DFT results

DFT (r2SCAN) predicts that Rh3 Zn1 [I4/mmm, tetragonal] has a resistivity from phonons at 300 K (in the basal plane) of 9.034 μΩ cm, a resistivity from phonons at 300 K (along c) of 22.26 μΩ cm, an electron-phonon coupling constant λ of 0.201 and an electrons' mean free path at 300 K of 11.29 nm.
DFT (r2SCAN) predicts that Al1 Cd4 Ga1 Pd2 [P-6m2, hexagonal] (on the lattice of Mg4Pd2GaAl) has a resistivity from phonons at 300 K (in the basal plane) of 6.225 μΩ cm, a resistivity from phonons at 300 K (along c) of 18.61 μΩ cm, an electron-phonon coupling constant λ of 0.265 and an electrons' mean free path at 300 K of 17.99 nm.
DFT (PBEsol) predicts that Au4 Cu1 Si1 [P4/mmm, tetragonal] (remark: doubtful: the k-mesh, or the interpolation on it, may be too coarse) has a resistivity from phonons at 300 K (in the basal plane) of 10.92 μΩ cm, a resistivity from phonons at 300 K (along c) of 15.09 μΩ cm, an electron-phonon coupling constant λ of 0.575 and an electrons' mean free path at 300 K of 8.104 nm.
DFT (PBEsol) predicts that TiPtRhZn [I-4m2] (on the lattice of TiPtNiZn) has a resistivity from phonons at 300 K (in the basal plane) of 15.74 μΩ cm, a resistivity from phonons at 300 K (along c) of 4.750 μΩ cm, an electron-phonon coupling constant λ of 0.218 and an electrons' mean free path at 300 K of 12.77 nm.
DFT (PBEsol) predicts that As1 Hf4 N2 Sn1 [P-6m2, hexagonal] (on the lattice of Hf4AuSnN2) has a resistivity from phonons at 300 K (in the basal plane) of 21.33 μΩ cm, a resistivity from phonons at 300 K (along c) of 60.96 μΩ cm, an electron-phonon coupling constant λ of 0.558 and an electrons' mean free path at 300 K of 6.353 nm.
DFT (r2SCAN) gives TiIr2In [I4/mmm] a resistivity from phonons at 300 K (in the basal plane) of 41.48 μΩ cm, a resistivity from phonons at 300 K (along c) of 4.829 μΩ cm, an electron-phonon coupling constant λ of 0.223 and an electrons' mean free path at 300 K of 15.06 nm.
DFT (PBEsol) gives Al1 B8 Ta3 [P6/mmm, hexagonal] a resistivity from phonons at 300 K (in the basal plane) of 11.99 μΩ cm, a resistivity from phonons at 300 K (along c) of 20.06 μΩ cm, an electron-phonon coupling constant λ of 0.513 and an electrons' mean free path at 300 K of 8.636 nm.